Calculated properties

Crystal  Space group  System  Method  Result
Pt5InSn  P4/mmm  119Sn Mössbauer spectrum  r²SCAN  Sn isomer shift relative to CaSnO3 or SnO2 1.34 mm/s; Sn quadrupole splitting 0.44 mm/s; V_zz at the Sn nucleus -5.30 ×10²¹ V/m²; electric field gradient asymmetry η at the tin nucleus 0.00
cubic Sn3Al4Sr11  No. 225  recoil-free γ-ray resonance absorption by tin-119  r²SCAN  Sn isomer shift relative to CaSnO3 or SnO2 1.88 mm/s; Sn quadrupole splitting -0.58 mm/s; electric field gradient asymmetry η at the tin nucleus 0.04